Calculated properties

Bi₁₇W₃O₃₄ (P1, No. 1)
functional: r²SCAN+U+rVV10
volume of the unit cell: 850.5 Å³
number of atoms in the cell: 54

Be₃(PO₄)₂ (beryllium phosphate) (R3, No. 146)
functional: DFT-r2SCAN
unit cell volume (hexagonal axes, Z = 9): 1114 Å³

Pb2Zn2Se3Te (Pm)
functional: PET-OMAD-S (machine-learned potential)
unit cell volume (8 atoms): 223.9 Å³
volume per atom: 27.99 Å³

In₂TeSe₄ (I4/m, No. 87)
functional: r²SCAN+rVV10
conventional cell volume: 398.7 Å³
number of atoms in the cell: 14
volume per atom: 28.48 Å³

Li2BiSbO6 (R3)
functional: DFT-r2SCAN
unit cell volume (hexagonal axes): 356.1 Å³
number of formula units Z: 3

Hg2SnCl6 (P-1)
functional: DFT-r2SCAN
volume of the unit cell: 241.1 Å³
number of atoms in the cell: 9

Ta2AuGa (Cmm2)
functional: optB88-vdW
volume of the conventional unit cell (8 atoms): 139.9 Å³

K₂AgVS₄ (Fddd, No. 70)
functional: DFT-r2SCAN
unit cell volume (Z = 8): 1684 Å³
volume per atom: 26.32 Å³

ZnSbBO₅ (C2/c, No. 15)
functional: DFT-r2SCAN
unit-cell volume (Z = 4): 327.7 Å³

AgCuHgPbTe₄ (I4̄, No. 82)
functional: vdW-DF3-opt1
unit cell volume: 520.8 Å³
number of atoms in the cell: 16

PbY₂ThTe₆ (C2/m, No. 12)
functional: r²SCAN+rVV10
unit cell volume: 1456 Å³
number of atoms in the cell: 40

α-hafnium
functional: MACE-MPA-0 (machine-learned potential)
unit cell volume (2 atoms): 44.85 Å³
volume per atom: 22.42 Å³

LiBeAs (P6₃mc, No. 186)
functional: PET-MAD-S 1.6 (machine-learned potential)
conventional cell volume: 80.27 Å³
number of atoms in the cell: 6

Ca₂Rh₃Pt₂B₄ (Fmmm, No. 69)
functional: DFT-r2SCAN
unit cell volume (Z = 4): 615.9 Å³

RbNaO (P4/nmm, No. 129)
functional: DFT-HSE06
volume of the unit cell: 108.2 Å³
number of formula units Z: 2

Bi₂Th₃O₇Se₂ (R3̄m, No. 166)
functional: r²SCAN+rVV10
cell volume (hexagonal axes, Z = 6): 1497 Å³